monoclinic Au₇In₂SnBi₂ in C2/m, no. 12 was studied in r2SCAN, where its field gradient Vzz (In) equals -15.2 ×10²¹ V/m², its field gradient's asymmetry (In) equals 0.22, its quadrupole coupling size (In) equals 284 MHz, its highest NQR line (In) equals 47.2 MHz, its field gradient Vzz (Sn) equals 7.32 ×10²¹ V/m² and its field gradient's asymmetry (Sn) equals 0.84.
Within PBEsol + SOC, hexagonal Hf₄BiAsP₂ in P-6m2, no. 187 is found to have a plasma energy of 2.1 eV, a root mean square Fermi speed of 0.38 ×10⁶ m/s, a coupling weighted logarithmic mean phonon energy of 14 meV, a coupling weighted root mean square phonon energy of 21 meV, a lambda times mean square phonon energy of 67 meV² and a phonon energy below which half of lambda lies of 14 meV.
Within r2SCAN + SOC, tetragonal La₂CoIr₄As₃ in P-4m2, no. 115 is found to have a spin magnetisation of 0.16 T.
orthorhombic K₂PtTe₂ in Immm, no. 71 was studied in r2SCAN+rVV10 shifted to the HSE06 gap, where its calculated onset above band gap equals 0.87 eV, its onset of direct absorption at 10 per μm equals 2.58 eV, its direct absorption at 589 nm equals 0.34 per μm and its efficiency of an ideal solar cell 0.5 μm thick by direct absorption equals 10.7 %.
Within r2SCAN+rVV10, orthorhombic Rb₂ZrBi₂ in Ibam, no. 72 is found to have an electrons per atom (filled shells, Rb 4p) of 6.0, a band centre from the valence band top (filled shells, Rb 4p) of -12.18 eV, an electrons per atom (filled shells, Zr 4d) of 2.8, a band centre from the valence band top (filled shells, Zr 4d) of -1.66 eV, an electrons per atom (filled shells, Bi 6s) of 1.7 and a band centre from the valence band top (filled shells, Bi 6s) of -10.16 eV.
HfZr5 in P6/mmm was studied in PBEsol + SOC, where its superconducting gap equals 0.12 meV, its London penetration depth equals 61 nm, its coherence length equals 500 nm, its Sommerfeld coefficient with phonon enhancement equals 15 mJ/(K² mol of formula units), its states of both spins at Fermi level equals 0.74 per eV per atom and its plasma energy equals 3.9 eV.
Within r2SCAN, the (101) face of chalcopyrite BeSiAs₂ (outermost layer As, subsurface Be and, on the other side, outermost layer Be, subsurface As) is found to have a mean surface energy of 1.31 J/m² and a mean tensile surface stress averaged over directions of 2.4 N/m.
orthorhombic MnCrSb₂O₈ in Cmmm, no. 65 (at 600 K) was studied in r2SCAN+U, where its median speed (heat carriers along the best direction) equals 3.4 km/s and its median lifetime (heat carriers along the best direction) equals 3.0 ps.
Within r2SCAN, Sr2CaPd4Sb3 in P-4m2 is found to have a resistivity times mean free path along worst axis of 36.6 ×10⁻¹⁶ Ω m².
triclinic AlTi₂VO₆ in P1, no. 1 was studied in r2SCAN+U shifted to the HSE06 gap, where its refractive index at long wavelengths equals 2.53, its electronic permittivity equals 6.42, its refractive index at 589 nm equals 3.22, its birefringence at long wavelengths equals 0.189, its birefringence at 589 nm equals 1.671 and its onset of direct absorption at 1 per μm equals 1.67 eV.
Within r2SCAN, monoclinic CsAlTe₂ in C2/c, no. 15 is found to have an energy of formation of -1.02 eV/atom.
Within r2SCAN, hexagonal Pd₂Au₃AgIn₃ in P-62m, no. 189 (at 5 GPa) is found to have a lattice constant a of 7.830 Å, a lattice constant c of 2.965 Å, a density of 13.25 g/cm³ and a mean distance to the nearest neighbour of 2.798 Å.